First-principles data

Mo2PtSe8Ta (P2/m) by SOGGA => electronic density of states near the Fermi level (within about 0.4 eV) 0.597 states/eV per atom
CSi11 (P-4m2) by TPSS => electronic density of states near the Fermi level (within about 0.4 eV) 0.053 states/eV per atom
Au2InPd7Sn2 (Cm), P = 10 GPa by DFT-HSE06 => electronic density of states near the Fermi level (within about 0.4 eV) 0.290 states/eV per atom
Bi2CuIn8Ni (I4/mmm) by r2SCAN+rVV10 => electronic density of states near the Fermi level (within about 0.4 eV) 0.417 states/eV per atom